Computed values

According to r²SCAN with HSE06 band edges, the V_O defect in monoclinic zirconium(IV) oxide (4e site, x = 0.43, y = 0.17, z = 0.66, in the growth limit that most favours the defect) (remark: further charges may be stable) has an energy of formation for net charge +2 with the electron chemical potential at the VBM of -6.51 eV, an energy of formation for net charge +1 with the electron chemical potential at the VBM of -2.96 eV and an energy of formation for net charge 0 with the electron chemical potential at the VBM of 1.12 eV. At the r²SCAN with HSE06 band edges level, the H_i defect in orthorhombic ZnCdS2 (space group Pmc21, No. 26) (under the most favorable growth conditions for the defect) shows an energy of formation for net charge +1 with the electron chemical potential at the VBM of 0.22 eV and an energy of formation for net charge -1 with the electron chemical potential at the VBM of 4.22 eV.